DFT results

r²SCAN+U run on MgO₆Ti₂V (#146) finished: elastic tensor component C15 = 4.0 GPa
SOGGA run on CRhV₂ (112̄0) surface (#194), 7.1 Å thick finished: DOS near E_F (about ±0.2 eV) = 0.901 states/eV per atom
r2SCAN meta-GGA run on NdAsO4 (P21/c) (remark: 4f levels left out) finished: energy above the convex hull = 9 meV/atom, ρ = 5.89 g/cm³
r2SCAN meta-GGA run on AlRu₆Si₅ (#71) finished: DOS at the Fermi level = 0.16 per eV per atom
r²SCAN+rVV10 run on NaRhSe₂ (#166) finished: bulk modulus B = 63 GPa
r²SCAN with HSE06 band edges run on Ba₂Ge₂O₇Zn (#113), Li substitutional on Zn finished: ZPL of the conduction-band-to-defect transition (initial charge state 0) = 3.89 eV, lattice relaxation energy for electron capture by the 0 charge state = 1.41 eV, average phonon energy for electron capture in charge state 0 = 52 meV, lower bound on the Huang–Rhys factor S for electron capture in charge state 0 = 27.1, classical barrier for nonradiative electron capture in the 0 charge state = 1.09 eV, photoluminescence peak energy for radiative recombination of a conduction-band electron with the defect in charge state 0 = 2.48 eV
r2SCAN meta-GGA run on AlCaSi₂Sr₂ (#72) finished: net spin moment = 0.12 μB/atom
r²SCAN+rVV10 run on Y6ZnTe2 (Pnma) finished: 4d-projected electron count per Y site in the occupied bands = 2.2, DOS-weighted average of E − E_F over occupied Y 4d states = -1.50 eV, 3d-projected electron count per Zn site in the occupied bands = 9.9, DOS-weighted average of E − E_F over occupied Zn 3d states = -7.00 eV, 5s-projected electron count per Te site in the occupied bands = 1.6, DOS-weighted average of E − E_F over occupied Te 5s states = -12.45 eV